Computed values

DFT (r2SCAN) predicts that ZnAl₂GeN₄ [#121] (temperature: 300) has a lattice thermal conductivity in its best direction at 300 K by the Boltzmann equation in r2SCAN of 81.30 W/(m K), a mean lattice thermal conductivity with one isotope of each element at 300 K by the Boltzmann equation in r2SCAN of 86.60 W/(m K), a share of the heat-carrying phonons' scattering that is by four-phonon collisions at 300 K by the Boltzmann equation in r2SCAN of 2.6 %, a free path beyond which half of the heat is carried at 300 K by the Boltzmann equation in r2SCAN of 327.6 nm, a lattice thermal conductivity along a at 300 K by the Boltzmann equation in r2SCAN of 81.30 W/(m K) and a lattice thermal conductivity along b at 300 K by the Boltzmann equation in r2SCAN of 81.30 W/(m K).